Nb3Te2 (P21/m) by r2SCAN meta-GGA -> average interband ε₂ between 800 and 2500 nm 30
TcRu3 (P63/mmc) by r2SCAN meta-GGA -> average interband ε₂ between 800 and 2500 nm 55
Pd4CuAg (P4/mmm) by r2SCAN meta-GGA -> average interband ε₂ between 800 and 2500 nm 38
RhCuIn2 (P4/mmm) by r2SCAN meta-GGA -> average interband ε₂ between 800 and 2500 nm 18
Ca3AgZn8 (R3m) by r2SCAN meta-GGA -> average interband ε₂ between 800 and 2500 nm 53
Zr5AlSb2 (I4/mcm) by r2SCAN meta-GGA -> average interband ε₂ between 800 and 2500 nm 38
Zr5C3As2 (R-3m) by r2SCAN meta-GGA -> average interband ε₂ between 800 and 2500 nm 11
BaCu2Sn2 (I4/mmm) by r2SCAN meta-GGA -> average interband ε₂ between 800 and 2500 nm 12
LaTaNbGe2 (I-4m2) by r2SCAN meta-GGA -> average interband ε₂ between 800 and 2500 nm 20
SrNiRuP2 (I-4m2) by r2SCAN meta-GGA -> average interband ε₂ between 800 and 2500 nm 23
Zr2Ir12Si7 (P-3) by r2SCAN meta-GGA -> average interband ε₂ between 800 and 2500 nm 32
Sc2Zn16Ga (R3m) by r2SCAN meta-GGA -> average interband ε₂ between 800 and 2500 nm 49
La3RhNTe (P21/m) by r²SCAN+rVV10 -> average interband ε₂ between 800 and 2500 nm 6.8
BaAu10In (Pmmm) by r2SCAN meta-GGA -> average interband ε₂ between 800 and 2500 nm 42
BaPd (Cmcm) by r2SCAN meta-GGA -> average interband ε₂ between 800 and 2500 nm 23
CaScIn2 (P4/mmm) by r2SCAN meta-GGA -> average interband ε₂ between 800 and 2500 nm 25
Ru3S8 (R-3) by r2SCAN meta-GGA -> average interband ε₂ between 800 and 2500 nm 6.3
TiPd4Pt3 (Immm) by r2SCAN meta-GGA -> average interband ε₂ between 800 and 2500 nm 65
Y2CoCdC (P4/mmm) by r2SCAN meta-GGA -> average interband ε₂ between 800 and 2500 nm 26
W5Mn (Cmmm) by r2SCAN meta-GGA -> average interband ε₂ between 800 and 2500 nm 53
Hf3As (C2/c) by r2SCAN meta-GGA -> average interband ε₂ between 800 and 2500 nm 38
ScZr2As2 (P4/mbm) by r2SCAN meta-GGA -> average interband ε₂ between 800 and 2500 nm 31
Sc2AuGe (P21/m) by r2SCAN meta-GGA -> average interband ε₂ between 800 and 2500 nm 20
ZrS (P63/mmc) by r2SCAN meta-GGA -> average interband ε₂ between 800 and 2500 nm 34